Computed values

formula & space group & theory & result \\
\hline
NiPdAu$_{2}$In & P3m1, No. 156 & HSE06 hybrid DFT & cell volume V 88.97 Å³; number of atoms in the cell 5 \\
CdSn$_{3}$Te$_{4}$ & P4/mmm, No. 123 & r2SCAN meta-GGA & unit cell volume (Z = 1) 249.4 Å³; volume per atom 31.18 Å³ \\
Zr$_{2}$V$_{3}$Ir & P6$_{3}$/mmc, No. 194 & DFT (PBEsol) & unit cell volume (Z = 2) 193.0 Å³; volume per atom 16.08 Å³ \\
HfZrNbN$_{3}$ & P3m1, No. 156 & PBE+D3(BJ) & cell volume V (6 atoms) 67.75 Å³ \\